Simulation summary

Crystal, Symmetry, Functional, Result
hexagonal SiTiZr, "P-62m, no. 189", DFT-r2SCAN, conventional cell volume 158.4 Å³; number of formula units Z 3
LuYO3, P3m1, MS2, unit cell volume 64.14 Å³; number of formula units Z 1
orthorhombic Al3As2Sb, "Imm2, no. 44", DFT-r2SCAN, unit cell volume 299.2 Å³; number of atoms in the cell 12
orthorhombic lithium disilicate, "Pbcm, no. 57", DFT-r2SCAN, volume of the unit cell 418.0 Å³; number of formula units Z 4
rhombohedral CaO12PtW3, "R-3, no. 148", DFT-r2SCAN, "cell volume V (hexagonal axes, Z = 6) 1909 Å³"
Se5Te, C2, DFT (LDA), unit cell volume (Z = 2) 295.5 Å³
Sr3Rh2Ge7, Cmmm, DFT-r2SCAN, unit-cell volume 515.8 Å³; number of formula units Z 2
tetragonal GeMnNV2, "I4/mcm, no. 140", DFT-PBEsol, unit cell volume (20 atoms) 229.7 Å³